## Al<sub>3</sub>SiCP<sub>2</sub>N (Cm, No. 8)
r²SCAN results
unit cell volume: 471.4 Å³
number of atoms in the cell: 32

## Hg3Se2Br2 (C2/m)
revPBE results
remark: it relaxed far from the starting structure
unit cell volume: 2121 Å³
number of atoms in the cell: 56

## Fe<sub>3</sub>MoO<sub>6</sub> (iron molybdenum oxide) (R-3, No. 148)
r²SCAN+U results
unit cell volume (hexagonal axes, Z = 6): 636.0 Å³

## AlB2-type titanium diboride (P6/mmm, No. 191)
r²SCAN results
unit cell volume (3 atoms): 25.62 Å³

## B2 IrAl
GGA-PBEsol results
unit cell volume (2 atoms): 26.74 Å³

## LaAgF<sub>4</sub> (lanthanum silver fluoride) (P4/mmm, No. 123)
LDA results
unit cell volume (Z = 1): 89.18 Å³

## intermetallic SrAgIn (C2/m, No. 12)
GGA-PBEsol results
unit cell volume (12 atoms): 318.6 Å³
volume per atom: 26.55 Å³

## HoCsSe<sub>2</sub> (holmium cesium selenide) (R-3m, No. 166)
PET-OMat-S (machine-learned potential) results
unit cell volume (hexagonal axes): 392.9 Å³
number of formula units Z: 3

## intermetallic PtCo<sub>3</sub>Al (Imm2, No. 44)
optPBE-vdW results
unit cell volume (Z = 2): 125.3 Å³

## Y2HfIn3 (P4/mmm)
HSE results
unit cell volume (6 atoms): 146.3 Å³
volume per atom: 24.39 Å³

## zinc-blende vanadium(III) nitride
PET-OMAD-S (machine-learned potential) results
unit cell volume: 84.00 Å³
number of formula units Z: 4
volume per atom: 10.50 Å³

## intermetallic TaGaAl<sub>2</sub> (I4/mmm, No. 139)
r²SCAN results
unit cell volume (Z = 2): 125.0 Å³

## Ag<sub>4</sub>BeGa<sub>3</sub>(SO<sub>4</sub>)<sub>8</sub> (P1, No. 1)
r²SCANh results
unit cell volume (Z = 1): 583.7 Å³

## K<sub>2</sub>LiIrH<sub>6</sub> (potassium lithium iridium hydride) (P-3m1, No. 164)
r²SCAN results
unit cell volume: 139.6 Å³
number of atoms in the cell: 10

## H4CdO2F2 (C2/m)
r²SCAN+rVV10 results
unit cell volume: 170.1 Å³
number of formula units Z: 2
volume per atom: 9.450 Å³

## intermetallic MnFe<sub>2</sub>Al<sub>3</sub> (Cmmm, No. 65)
HSE results
unit cell volume: 167.0 Å³
number of atoms in the cell: 12
volume per atom: 13.91 Å³